DFT results

r2SCAN+U fit to orders gives CaMnTc2O6 (R3) (transition: Curie) a T_C^MFA (total-energy mapping) of 849 K, a Weiss constant from a fit to ordered spin states of -655 K, a magnon bandwidth from energy mapping of 175 meV and a spin wave stiffness coefficient from exchange constants fitted to spin configurations of 370 meV Å².